Calculated properties

## tetragonal Cs₂F₅Mn in No. 123
PBEsol results
remark: not the ground state
cell volume V (Z = 1): 168.7 Å³

## orthorhombic BrFLi₂ in No. 59
PBE results
cell volume V: 119.0 Å³
number of atoms in the cell: 8

## GaAl in R-3m
PBEsol results
cell volume V (hexagonal axes): 101.8 Å³
number of formula units Z: 3

## tetragonal thorium monotelluride (ThTe) in No. 109
r2SCAN+rVV10 results
cell volume V (8 atoms): 254.4 Å³